Within harmonic phonons in HSE06 (as a correction to r²SCAN's), Sr6YGa(BO3)6 [R-3] is found to have a mean phonon wavenumber at the HSE06 level of 475 cm^-1, a ZPE (HSE06) of 88.3 meV atom⁻¹, a minimum phonon frequency over cell-doubling q-points from HSE06 (negative values denote imaginary frequencies) of 65 cm^-1, a maximum phonon frequency (HSE06) of 1380 cm^-1, a one-dimensional root-mean-square displacement of strontium at 0 K (HSE06) of 0.0412 Å and an average Sr force constant calculated with the HSE06 hybrid functional of 110.1 N/m.